When NiIr3 (space group P-6m2) is calculated with DFT-r2SCAN, the reflectivity (450 nm) is 67 %, the reflectivity (550 nm) is 68 %, the reflectivity (633 nm) is 69 % and the reflectivity (650 nm) is 70 %.

We ran DFT-r2SCAN on ordered MnCo2Ga0.75Al0.25 (space group R-3m, #166) and found that its principal EFG component Vzz at the Al site is 0.50 ×10²¹ V/m², its quadrupole asymmetry parameter for aluminum is 0.00, its magnitude of e²qQ/h at the Al site is 1.78 MHz and its highest Al NQR frequency is 0.533 MHz.